Calculated properties

We ran r²SCAN+rVV10 on C₃H₅BrN₂O (space group P2₁/c) and found that its mean C Bader volume is 10.4 Å³, its mean H Bader volume is 4.4 Å³, its mean O Bader volume is 15.4 Å³, its mean N Bader volume is 11.4 Å³ and its mean Br Bader volume is 40.0 Å³.
We ran DFT (r2SCAN) on BiY₂O₂ (space group I4/mmm) and found that its number of 2p electrons per oxygen atom in filled states is 4.9 and its DOS-weighted average of E − E_F over occupied O 2p states is -4.83 eV.
We ran DFT (r2SCAN) on Al₉Mn₃Sr (space group C2/m) and found that its volume per atom is 17 Å3/atom.
When Ag₂Nb (space group Immm) is calculated with DFT (PBEsol), the lowest Γ-point phonon frequency excluding acoustic modes (imaginary reported as negative) is 90.59 cm-1.
We ran PET-OMAD-S+D3(BJ) (machine-learned potential) on Al₃PSb₂ (space group I4̄m2) (ε_biax = +0.5% in the (110) plane) and found that its strain-induced change in total energy is 0.319 meV atom⁻¹ and its ⟨σ_∥⟩ (tension positive) is 0.413 GPa.
We ran DFT (r2SCAN) on the (114) surface plane of AlCo₆Fe₅ (space group I4/mmm) and found that its γ_surf is 2.8 J/m^2.
When C₁₂H₁₂N₂O₃S (space group P1̄) is calculated with r²SCAN + SOC, the valence-band spin-splitting energy is 0.00 meV, the valence-band spin-splitting constant is 0.00 eV Å, the spin splitting of the conduction band is 0.00 meV and the linear spin-splitting coefficient of the conduction band is 0.00 eV Å.
When Sn₂Rh₄Mg (space group R3̄m) is calculated with DFT (r2SCAN), the interband part of Im ε(ω) at a photon energy of 3 eV is 11 and the interband part of Im ε(ω) at a photon energy of 5 eV is 5.4.